Calculated properties

compound, space group, functional, result
C1 In2 N2 O2, "P6_3/mmc, #194", MACE-MPA-0 (machine-learned potential), unit cell volume 181.1 Å³; number of atoms in the cell 14
Cd2 Hg1 Te3, "Pmn2_1, #31", HSE06, volume of the conventional unit cell (12 atoms) 424.2 Å³
Mo2 S8 Ta1 V1, "Pmm2, #25", r2SCAN+D3(BJ), unit-cell volume 217.0 Å³; number of formula units Z 1
Au2 Ga2 Se3 Te1, "C2, #5", HSE06, cell volume V 415.2 Å³; number of atoms in the cell 16
Co5 O15 Sr6, "R32, #155", r2SCAN, unit cell volume (hexagonal axes) 961.7 Å³; number of atoms in the cell 78
Al3 As2 Cu1 Se2, "P-4m2, #115", r2SCAN, unit-cell volume (Z = 1) 177.8 Å³
C12H14N2O5, "P-1, #2", r2SCAN+rVV10, unit cell volume 580.1 Å³; number of atoms in the cell 66; volume per atom 8.790 Å³
Ag1 Ca1 P1 Sr1, "F-43m, #216", PET-OMAD-S (machine-learned potential), unit cell volume 381.5 Å³; number of atoms in the cell 16
moly disulfide, "P-6m2, #187", HSE06+D3, conventional cell volume (9 atoms) 163.5 Å³; volume per atom 18.17 Å³
Ag1 Cu1 In4, "I422, #97", PET-MAD-S 1.6 (machine-learned potential), conventional cell volume 251.8 Å³; number of atoms in the cell 12
Al3 Cu1 Hf2 Ni1 Pd1 Zr1, "Pm, #6", HSE06, unit cell volume (Z = 1) 148.4 Å³
C1 Cl1 N1, "Pmmn, #59", PET-OMAD-S+D3(BJ) (machine-learned potential), volume of the unit cell 114.4 Å³; number of atoms in the cell 6
Np1 Rb3 S6 Sc2, "C2/m, #12", r2SCAN+rVV10, volume of the unit cell 613.0 Å³; number of atoms in the cell 24
Hf1 O4 V1, "I-4m2, #119", PBEsol, cell volume (12 atoms) 148.6 Å³
N1 Sc1 Zr3, "Pm-3m, #221", r2SCAN, volume of the unit cell (5 atoms) 95.30 Å³; volume per atom 19.06 Å³
Cu2 Ga2 O5, "P-1, #2", r2SCAN, unit cell volume (36 atoms) 376.6 Å³